First-principles data

| Crystal | Symmetry | Method | States at the Fermi level [per eV per atom] |
|---|---|---|---|
| Sr$_3$Pd$_4$Bi$_4$ | Immm | r²SCAN+rVV10 | 0.47 |
| V$_2$Ni$_5$Ir$_2$ | P$\bar{1}$ | r²SCAN | 1.00 |
| ScNiC | P4$_2$/mmc | r²SCAN | 0.40 |
| AgAu$_2$Zn$_2$ | P4/mbm | r²SCAN | 0.26 |
| HfNbNiGe$_2$ | C2/m | r²SCAN | 0.46 |
| Ba$_2$MgAu$_3$ | Fmmm | r²SCAN | 0.70 |
| TaW$_2$Fe$_9$ | R$\bar{3}$m | r²SCAN | 0.83 |
| SrIn$_3$Bi$_2$ | C2/m | r²SCAN+rVV10 | 0.29 |
| Pd$_5$Ag$_2$Sn | I4/mmm | r²SCAN | 0.16 |
| NbNi$_2$Pt$_6$ | C2/m | r²SCAN | 0.68 |
| TiCu5Au6 | Immm | r²SCAN | 0.40 |
| MgFeB$_4$ | Cmmm | r²SCAN | 0.018 |
| Y$_2$CoPt$_3$Ge$_4$ | P$\bar{4}$m2 | r²SCAN | 0.44 |
| TiNi$_2$P$_2$ | P$\bar{3}$m1 | r²SCAN | 0.55 |
| Zn2InSn2 | P4/mbm | r²SCAN | 0.36 |
| VMoFe$_2$ | P4/mmm | r²SCAN | 0.63 |
| Ta3BC2 | I4/mmm | r²SCAN | 0.30 |
| Ba$_2$NiAs$_3$ | Fmmm | r²SCAN+rVV10 | 0.63 |
| V$_6$O$_{11}$ | Cmcm | r²SCAN+U | 0.029 |
| La2Pd2Cu | Immm | r²SCAN | 0.75 |
| LaNi$_2$GeAs | P4/nmm | r²SCAN | 0.48 |
| La$_3$RhPd$_2$In$_2$Sn | Amm2 | r²SCAN | 0.70 |
| Cs$_4$NaCe$_3$Se$_8$ | R$\bar{3}$m | r²SCAN+rVV10 | 0.93 |
| Y$_6$P$_5$S | C2/m | r²SCAN | 0.16 |
| Ba6RhPtAu2 | R3 | r²SCAN | 0.69 |
| Au$_5$In$_2$ | C2/m | r²SCAN | 0.29 |
| Ba$_5$In$_2$Sn | I4/mcm | r²SCAN | 0.48 |
| CaY$_5$Al$_3$ | P6$_3$/mcm | r²SCAN | 0.69 |
| Tl$_5$Cd$_2$Cl$_{12}$ | C2/m | r²SCAN+rVV10 | 0.36 |
| Mg$_4$Hf | I4/mmm | r²SCAN | 0.47 |
| Ca$_2$MgAg$_5$ | I4/mmm | r²SCAN | 0.34 |
| Ru2HfIn | P4/mmm | r²SCAN | 0.57 |